Y₂ScAu₃O₆ in C2/m was studied in MACE-MPA-0 (machine-learned potential), where its formation energy equals -2.33 eV atom⁻¹.
CdGaAsS in R3m was studied in r2SCAN+rVV10, where its formation energy equals -0.60 eV atom⁻¹.
Within r2SCAN, Mg₃Nb₆O₁₁ in P3̄m1 is found to have an average volume of magnesium atoms by Bader partitioning of 5.1 Å^3, an average volume of niobium atoms by Bader partitioning of 11.8 Å^3 and an average volume of oxygen atoms by Bader partitioning of 13.7 Å^3.
Within r2SCAN+U, Ca₂CrF₈ in P1̄ (remark: has imaginary modes; without LO-TO splitting) is found to have an ω_max(Γ) of 682 cm-1.
Holes in Tl₂TiF₆ in P3̄m1 was studied in r2SCAN with spin–orbit coupling, where its S (900 K, doping 1e+18 cm⁻³) equals 837 μV/K, its S (900 K, doping 1e+19 cm⁻³) equals 639 μV/K, its S (900 K, doping 1e+20 cm⁻³) equals 441 μV/K and its S (900 K, doping 1e+21 cm⁻³) equals 243 μV/K.
TaMo₂Si₆ in C222 was studied in r2SCAN, where its avg. Bader charge (Ta) equals 0.89 e, its avg. Bader charge (Mo) equals 0.25 e and its avg. Bader charge (Si) equals -0.23 e.
Pd₂Pt₃ in I4/mmm was studied in r2SCAN (remark: metallic, and in good metals electrons carry most of the heat), where its B/G equals 3.66, its speed of longitudinal sound waves equals 4.23 km/s, its shear sound velocity equals 1.89 km/s, its mean sound velocity v_m equals 2.14 km/s, its Θ_D equals 257 K and its κ_L,min equals 0.73 W/(m K).
CoNi₄ in I4/m ([110], [001] shear strain component = +4.5%) was studied in LDA, where its magnetization M equals 0.80 Bohr magnetons per atom.
Y₄NBr₃Cl₂ in C2/m was studied in r2SCAN+rVV10, where its avg. Bader charge (Y) equals 1.57 e, its avg. Bader charge (N) equals -2.20 e, its avg. Bader charge (Br) equals -0.82 e and its avg. Bader charge (Cl) equals -0.81 e.
Measurements on CoCrO4 (phase not stated) find a density of 4 g/cm³ (298 K). Within r2SCAN+U, CoCrO₄ in Cmcm is found to have a shear modulus of 46.6 GPa, an elastic modulus (E) of 117 GPa, a transverse contraction ratio of 0.25, a mass per unit volume of 4.07 g/cm^3, a bulk modulus −V(∂P/∂V) of 73.0 GPa and an A^U of 0.39.
Within r2SCAN+rVV10, a film of ThOS(001) on CdCl₂(0001) is found to have an ideal work of separation (W_sep) of 0.21 J m-2, a minimum distance across the interface d_min of 3.47 Å and an interface dipole potential of 0.21 eV.
Within HSE06+D3, C₁₈H₄F₄N₄Se₄ in P1̄ is found to have a mass per unit volume of 2.464 g/cm^3, a ⟨d_NN⟩ of 1.335 Å, a lattice parameter a of 4.177 Å, a unit-cell parameter b of 6.726 Å, a c-axis lattice parameter of 16.37 Å and an average distance from the Se site to its 2 nearest neighbors of 1.888 Å.
Within HSE06, Ba₂Ni₂US₅ in C2/m is found to have a theoretical minimum direct energy gap of 1.23 eV.
ε-NbN in P6₃/mmc was studied in SCAN, where its N(E) within ~0.2 eV of E_F equals 0.533 states/eV per atom.
GaB₂N₂P in P3m1 was studied in PET-OMAD-S (machine-learned potential), where its isotropic shear modulus μ (Hill approximation) equals 102.5 GPa, its Young's modulus (Voigt–Reuss–Hill average) equals 263.4 GPa, its second-order elastic constant C11 equals 311.3 GPa, its second-order elastic constant C12 equals 170.4 GPa, its second-order elastic constant C13 equals 81.61 GPa and its second-order elastic constant C33 equals 574.5 GPa.
BaMg₅In₇ in Imm2 was studied in r2SCAN, where its main component V_zz of the EFG tensor at Ba equals 1.62 ×10²¹ V/m², its barium electric field gradient (EFG) asymmetry parameter equals 0.98, its absolute value of eQV_zz/h at the barium nucleus equals 9.25 MHz and its highest pure quadrupole resonance frequency of barium equals 5.31 MHz.
The (112̄0) surface of InGaAsP in R3m (outermost layer InGaAsP, subsurface InGaAsP) was studied in r2SCAN+rVV10, where its surface energy per unit area equals 0.68 J m-2.
SrAl₂Si₂ in P6₃/mmc was studied in r2SCAN, where its lightness (L*) equals 72, its a* (CIELAB colour) equals 0.00, its colour coordinate b* equals -6 and its colour coordinate C* (CIELAB) equals 6.
Within r2SCAN, TaVO₅ in P4/n is found to have a shear modulus of 56.4 GPa, an elastic modulus (E) of 125 GPa, a transverse contraction ratio of 0.10, a mass per unit volume of 5.70 g/cm^3, a bulk modulus −V(∂P/∂V) of 51.5 GPa and an A^U of 0.48.
Within r2SCAN+U+rVV10, K3NaCr2Br9 in P-3m1 is found to have an average volume of potassium atoms by Bader partitioning of 24.1 Å^3, an average volume of sodium atoms by Bader partitioning of 8.4 Å^3, an average volume of chromium atoms by Bader partitioning of 10.9 Å^3 and an average volume of bromine atoms by Bader partitioning of 37.5 Å^3.
FeGa3 in P42/mnm was studied in r2SCAN, where its shear modulus equals 75.3 GPa, its elastic modulus (E) equals 186 GPa, its transverse contraction ratio equals 0.24, its mass per unit volume equals 7.08 g/cm^3, its bulk modulus −V(∂P/∂V) equals 117 GPa and its A^U equals 0.35.
Within r2SCAN, LiSrGe₂ in Pnma is found to have a VLT (10 nm film) of 40 %, a spectral width of the hyperbolic regime of 0.75 eV and a ⟨ε_2^inter⟩ (800–2500 nm) of 5.2.
Within r2SCAN, Pd₃Pt₄Cu in C2/m is found to have an elastic tensor component C11 of 297 GPa, an elastic tensor component C12 of 199 GPa, an elastic tensor component C13 of 167 GPa, an elastic tensor component C22 of 282 GPa, an elastic tensor component C23 of 211 GPa and an elastic tensor component C33 of 305 GPa.
The O 1s XPS peak of Ga₂GeO₅ in Pnnm (reference: IrO2, in space group 136) was studied in r2SCAN, where its core-electron binding energy (CEBE) measured from the VB top equals 528.88 eV, its core-level shift equals -1.12 eV, its initial-state term of the binding energy shift ΔE_B equals -3.21 eV and its relaxation contribution to the binding energy shift equals 2.09 eV.